Computed values

Compound & Space group & Theory & Result \\
\hline
trigonal Bi$_{2}$InO$_{6}$ & P321 & r2SCAN & resistivity times mean free path along worst axis 54.0 ×10⁻¹⁶ Ω m² \\
tetragonal Cu$_{4}$PtAl$_{5}$ & P4/mmm & PBEsol & theoretical band gap 0.00 eV \\